Computed values

LaBiMn₂O₆ (Imm2) by PBE => maximum local magnetic moment 3.29 μB, magnetization 0.76 T, Fermi-level spin polarization magnitude 100 %, E(lowest non-FM order) − E(FM) 32 meV per magnetic atom
CaBeSiO₄ (P1) by G0W0 with the Bethe-Salpeter equation (from r2SCAN) => calculated optical energy gap from BSE on top of G0W0 7.72 eV, lowest G₀W₀-BSE excitation energy at Q = 0 7.79 eV, calculated exciton binding energy included in the optical gap 0.76 eV